r²SCAN predicts that Sc5CoAu4 [P4/mmm] has a mean Bader atomic volume of scandium of 11.0 Å³, a mean Bader atomic volume of cobalt of 22.1 Å³ and a mean Bader atomic volume of gold of 27.4 Å³.